First-principles data

TiMoRu2 in P4/mmm, -0.8% biaxial strain in the (100) plane by AM05 => average Fermi velocity 4.173 10⁵ m/s
Ca2ScNi7P3 in I-4m2 by DFT (r2SCAN) => Ca 3d PDOS at EF (states/eV/Ca atom) 0.20, Sc 3d PDOS at EF (states/eV/Sc atom) 0.17, Ni 3d PDOS at EF (states/eV/Ni atom) 0.58, P 3p PDOS at EF (states/eV/P atom) 0.38
Rh3Te2 in Ibam by DFT (r2SCAN) => N(EF) with SOC 0.67 per eV per atom
Y6Mg5Ga in Cmmm by DFT (r2SCAN) => Im ε_inter at ħω = 3 eV 12, Im ε_inter at ħω = 5 eV 5.3
Rh3Ga in I4/mmm by DFT (r2SCAN) => formation energy -0.35 eV/atom
BaTi(AsO4)2 in C2/m, electrons by HSE06+SOC => Seebeck coefficient α for a doping density of 1e+18/cm³ at 300 K -594 μV K⁻¹, Seebeck coefficient α for a doping density of 1e+19/cm³ at 300 K -396 μV K⁻¹, Seebeck coefficient α for a doping density of 1e+20/cm³ at 300 K -200 μV K⁻¹, Seebeck coefficient α for a doping density of 1e+21/cm³ at 300 K -40 μV K⁻¹
Rb2LiVCl6 in C2/m by r²SCAN+U+rVV10 => m*_DOS (electrons) 18 m_0, Nc at 300 K 2e+21 cm⁻³, CB1–CB2 separation within the CBM spin channel 1.17 eV, effective mass of holes 22 m_0, hole DOS mass mdh 13 m_0, effective DOS Nv (T = 300 K) 1.1e+21 cm⁻³
Nb3WO8 in Pm-3m by DFT (PBEsol) => wavenumber of the lowest-lying optical phonon at the Brillouin zone centre (negative if imaginary) -161.3 cm⁻¹
Al–Si–Y–O glass (15.1 at.% Al, 11.3 at.% Si, 11.3 at.% Y and 62.3 at.% O) by r²SCAN+rVV10 (remark: a learned potential made the glass; this method failed its lab check; its conductivities tend to be low) => κAF at 300 K 0.893 W/mK, α(300 K) 0.403 mm²/s
U2Ni21B6 in Fm-3m by DFT (r2SCAN) => mass per unit volume 10 g/cc
KAgAuBr6 in P1 by r²SCAN+rVV10 => hole effective mass at 6° from [011] 1.9 m_0, hole effective mass at 11° from [110] 4.5 m_0, hole effective mass at 10° from [1−11] 37 m_0
C12H9NO4S2 in P-1 by r²SCAN+rVV10 => cell volume per atom 10.3 Å^3/atom